DFT results

Ge24 Mo1 Sb1 Sn7 Te31 (R3m) by r2SCAN+rVV10 => unit cell volume (hexagonal axes, 192 atoms) 5418 Å³, volume per atom 28.22 Å³
Ta2Pb2CGe3 (Pmm2) by optB86b-vdW => unit cell volume (Z = 1) 198.9 Å³
double perovskite dicesium sodium yttrium hexachloride by PBE => unit cell volume 1298 Å³, number of formula units Z 4
Li2MoO4 (Fd-3m) by r2SCAN => unit cell volume 592.2 Å³, number of formula units Z 8
Zr(OH)2F2·5H2O (P-1) by r2SCAN+rVV10 => unit cell volume (Z = 2) 361.7 Å³
Hf2 Ir3 (I4/mmm) by r2SCAN (remark: doubtful) => unit cell volume (Z = 2) 169.0 Å³
TeSe2 (C2) by PBE => unit cell volume 177.0 Å³, number of atoms in the cell 6, volume per atom 29.50 Å³
Ca1 Cd3 Pd4 (I4/mmm) by r2SCAN => unit cell volume 282.9 Å³, number of atoms in the cell 16
As1 Bi3 S2 Se4 (Cm) by LDA => unit cell volume (Z = 2) 500.8 Å³
Cr1 Ir2 (Cmcm) by PBEsol => unit cell volume (12 atoms) 157.5 Å³, volume per atom 13.13 Å³
Co10Ge3O16 (R-3m) by r2SCAN+U => unit cell volume (hexagonal axes, Z = 3) 891.8 Å³, volume per atom 10.25 Å³
Ag2 B1 In1 Se4 (I-4) by HSE06 => unit cell volume (Z = 2) 376.9 Å³
B1 Sc3 Sn4 (P-1) by r2SCAN => unit cell volume 998.9 Å³, number of formula units Z 6
aluminium(II) oxide (I4/mmm) by SCAN => unit cell volume (Z = 4) 101.3 Å³
Mo2 W1 (C2/m) by EAM (force field) => unit cell volume (12 atoms) 189.5 Å³
Mg1 Pb4 S2 Se3 (R-3m) by PBEsol => unit cell volume (hexagonal axes, Z = 3) 771.1 Å³
hexagonal InGaO3 (P63/mmc) by SevenNet-l3i5+D3(BJ) (machine-learned potential) => unit cell volume (10 atoms) 117.9 Å³
Cu1 La4 Zn3 (Pmm2) by r2SCAN => unit cell volume 210.1 Å³, number of atoms in the cell 8
Fe1 O3 Pt1 (R-3) by r2SCAN (remark: not the ground state) => unit cell volume (hexagonal axes) 326.7 Å³, number of atoms in the cell 30
P2 Sr1 Zn2 (P-3m1) by LAK => unit cell volume 105.3 Å³, number of atoms in the cell 5, volume per atom 21.07 Å³
strontium disilicide (R-3m) by MACE-MPA-0 (machine-learned potential) => unit cell volume (hexagonal axes, Z = 3) 221.5 Å³, volume per atom 24.61 Å³
Ga1 In3 S2 Se2 (R3m) by rVV10 => unit cell volume (hexagonal axes, 24 atoms) 663.1 Å³, volume per atom 27.63 Å³
Al1 As1 In3 N3 (P3m1) by rMS-RPBEl => unit cell volume 140.4 Å³, number of atoms in the cell 8
MnO (Cmc21) by r2SCAN+rVV10 => unit cell volume (8 atoms) 101.5 Å³